Calculated properties

According to r2SCAN meta-GGA, amorphous TiO₂-Nb₂O₅-SiO₂-WO₃ (17.6 mol% Nb₂O₅, 16.5 mol% SiO₂ and 8.2 mol% WO₃, balance TiO₂) (remark: a learned potential made the glass) has a static dielectric constant of 19.691. At the r2SCAN meta-GGA level, WMnPt₆ (space group P4/mmm, tetragonal) shows a shear modulus of 103 GPa and a Young's modulus of 272 GPa. At the r2SCAN meta-GGA level, cordierite (Mg₂Al₄Si₅O₁₈) shows a mean phonon frequency (Mg) of 315 cm-1, a mean phonon frequency (Al) of 488 cm-1, a mean phonon frequency (Si) of 608 cm-1 and a mean phonon frequency (O) of 523 cm-1. At the r2SCAN meta-GGA level, Ca₃PtSn₅ (space group P6̄2m, hexagonal) shows a permittivity at 633 nm (ε1) of -5.0 and a permittivity at 633 nm (ε2) of 23. According to r2SCAN+U, Na₆CoCl₈ (space group R3̄m, rhombohedral) has an energy above hull of 2 meV/atom and a density of 2.32 g/cm³. At the r2SCAN meta-GGA level, In₂AlP₃ (100) (space group Imm2, orthorhombic) shows a surface energy of 0.80 J/m2. According to r2SCAN meta-GGA, NiCrTe3 (space group R-3) has a calculated band gap of 0.00 eV. According to r2SCAN meta-GGA, Sr₃Pt₂O₆ (space group C2/c, monoclinic) has an elastic constant (C44) of 49.2 GPa, an elastic constant (C55) of 60.8 GPa, an elastic constant (C66) of 47.7 GPa, an elastic constant (C15) of -13.8 GPa, an elastic constant (C25) of -3.3 GPa and an elastic constant (C35) of 4.4 GPa. At the r2SCAN meta-GGA level, the Sc 2p core level of YScO3 (space group Imma) (reference: scandium, in space group 194) shows a binding energy from the valence band top of 398.40 eV, a binding energy shift of 0.10 eV, an initial state part of the shift of -2.62 eV and a screening part of the shift of 2.72 eV. At the r2SCAN meta-GGA level, RhIr5B4 (space group C2/m) shows a permittivity at 633 nm (ε1) of -1.5 and a permittivity at 633 nm (ε2) of 14. At the r2SCAN with HSE06 band edges level, crystalline ZrAlN2 on amorphous Al2O3 with 4.5 O/nm² between them (remark: a learned potential made the glass; doubtful) shows a hole barrier of 4.511 eV. At the r2SCAN meta-GGA level, Ba₃Lu₄O₉ (space group R3, rhombohedral) shows a powder d of 1.34 pm/V, a largest d with pump and harmonic polarised alike of 1.95 pm/V and a Miller ratio of 0.049 pm/V. At the r2SCAN meta-GGA level, Zr₃NbC₄ (space group R3̄m, rhombohedral) shows a phonon-limited resistivity at 300 K along the best direction in r2SCAN, with any correction for spin-orbit coupling of 36.15 μΩ cm. According to r2SCAN meta-GGA, BaIn₂ (space group Imma, orthorhombic) has a resistivity at 300 K of a square wire 8 nm wide in r2SCAN, with any correction for spin-orbit coupling of 64.5 μΩ cm, a Drude lifetime of the electrons at 300 K in r2SCAN, with any correction for spin-orbit coupling of 22.8 fs, a phonon-limited resistivity at 77 K by Ziman's formula in r2SCAN, with any correction for spin-orbit coupling of 9.51 μΩ cm, a plasma energy in r2SCAN, with any correction for spin-orbit coupling of 2.19 eV, a rise of the phonon-limited resistivity with temperature at 300 K in r2SCAN, with any correction for spin-orbit coupling of 0.343 % per K and a ratio of the highest to the lowest resistivity by direction of 2.32. According to r2SCAN meta-GGA, Hf₂Pd₆Au (space group C2/m, monoclinic) has an interband ε2 (0.5 eV) of 46, an interband ε2 (0.75 eV) of 32, an interband ε2 (1 eV) of 26, an interband ε2 (1.25 eV) of 25, an interband ε2 (1.5 eV) of 23 and an interband ε2 (2 eV) of 20. According to DD-RSH-CAM, Cu on C's site in 4H-SiC (space group P63mc) (site 2a at 0 0 0.19) (remark: further charges may be stable) has a transition level above valence band (+3/+2) of 1.46 eV, a transition level below conduction band (+3/+2) of 1.89 eV, a transition level above valence band (+2/+1) of 1.51 eV, a transition level below conduction band (+2/+1) of 1.85 eV, a transition level above valence band (+1/0) of 2.00 eV and a transition level below conduction band (+1/0) of 1.36 eV. According to r2SCAN+SOC, LuAgTe₂ (101̄0) (space group P3̄m1, trigonal) (11.1 Å film) has a surface electron affinity of 4.20 eV. According to r2SCAN meta-GGA, the neutral point defect V_{N} in antiperovskite Ti₃TlN (N-rich) has a formation energy of 4.03 eV. According to r2SCAN meta-GGA, Ca₁₁Si₄O₁₈S (space group I4/mmm, tetragonal) has an electrons per atom (filled shells, Si 3p) of 0.9, a band centre from the valence band top (filled shells, Si 3p) of -4.30 eV, an electrons per atom (filled shells, O 2p) of 5.3, a band centre from the valence band top (filled shells, O 2p) of -2.56 eV, an electrons per atom (filled shells, S 3p) of 5.4 and a band centre from the valence band top (filled shells, S 3p) of -0.27 eV. According to DFT (PBEsol), ordered In₀.₂Ga₀.₈As (space group I4̄m2, tetragonal) (remark: without LO-TO splitting) has a highest zone-center phonon of 268 cm-1. At the r2SCAN+U level, Cs₇Cu₆F₁₉ (space group P2₁/c, monoclinic) shows a magnetic moment of 0.00 μB/atom. According to r2SCAN meta-GGA, Y₃AgGa₃Ge₂ (space group P6̄2m, hexagonal) has an electrons per atom (filled shells, Ga 4p) of 2.2, a band centre from the Fermi level (filled shells, Ga 4p) of -3.44 eV, an electrons per atom (filled shells, Ge 4s) of 1.3, a band centre from the Fermi level (filled shells, Ge 4s) of -8.98 eV, an electrons per atom (filled shells, Ge 4p) of 2.9 and a band centre from the Fermi level (filled shells, Ge 4p) of -3.06 eV. At the r2SCAN meta-GGA level, Ni₂CuZn (space group P4/mmm, tetragonal) shows a nearest neighbours (Ni–Cu) of 2.49 Å and a nearest neighbours (Ni–Zn) of 2.49 Å. At the r2SCAN meta-GGA level, Sr₃Pt₂Sn₃ (space group C2/m, monoclinic) shows a unscreened plasma energy of free electrons of 3.33 eV, a least unscreened plasma energy over polarisations of 2.68 eV, a lowest plasmon of 11.53 eV, a plasmonic quality −ε1/ε2 at 633 nm of 0.24, a sunlight absorbed by an opaque piece of 43 % and a daylight through a 10 nm film of 37 %. At the r2SCAN+U level, burnsite (KCu₇CdO₂(SeO₃)₂Cl₉) shows a mean Bader charge (K) of 0.88 e, a mean Bader charge (Cu) of 1.21 e, a mean Bader charge (Cd) of 1.23 e, a mean Bader charge (O) of -1.12 e, a mean Bader charge (Se) of 2.12 e and a mean Bader charge (Cl) of -0.65 e. According to r2SCAN+rVV10 with HSE06 band edges, the point defect Cu_{Ga} in Cu₂GaAlTe₄ (space group I4̄, tetragonal) (remark: further charges may be stable) has a unpaired electrons (charge 0) of 0.00, a unpaired electrons (charge -1) of 1 and a unpaired electrons (charge -2) of 0.00. According to r2SCAN meta-GGA, Sc₇As₂Te₂ (space group Imm2, orthorhombic) has a nearest neighbours (Sc–As) of 2.70 Å and a nearest neighbours (Sc–Te) of 2.90 Å. At the a dielectric-dependent hybrid with spin–orbit coupling level, β-Al1.25Ga0.75O3/β-AlGaO3 on β-AlGaO3(−201) shows an electron barrier from the first layer into the second of -0.213 eV, a calculated first layer's gap of 6.65 eV and a calculated second layer's gap of 6.33 eV. According to r2SCAN+U, Rb2WF7 (space group C2/c) has a sizes of spin moments (with spin-orbit coupling, W) of 0.46 μB and a net spin moment (with spin-orbit coupling) of 0.98 μB per formula unit. At the r2SCAN+rVV10 with HSE06 band edges level, P63mc CdSe(11-20) on Ibam Ba2ZnBi2(010) shows a valence offset (film less substrate) of -1.24 eV and a conduction offset (film less substrate) of 0.19 eV. According to r2SCAN meta-GGA, NbPd₂Al (space group P4/mmm, tetragonal) (at 4 GPa) has a lowest optical phonon at the zone centre (negative if imaginary) of 119.8 cm⁻¹. According to r2SCAN meta-GGA, Ca₂MgBiN (space group P4/mmm, tetragonal) (remark: metallic, and in good metals electrons carry most of the heat) has a bulk over shear modulus of 1.20, a longitudinal sound speed of 5.15 km/s, a transverse sound speed of 3.24 km/s, a mean sound speed of 3.56 km/s, a Debye temperature of 383 K and a minimum lattice thermal conductivity of 0.84 W/(m K).